DFT results

- Ag2Br6HgSn [R3]: r²SCAN+rVV10 theoretical band-gap energy 1.39 eV
- Ir2Pd2CoNi3Si4 [Fmm2], C2 order: DFT-r2SCAN DOS within ~0.4 eV of EF 0.490 states/eV per atom, ΔE vs. Fmm2 order -0.398 meV per atom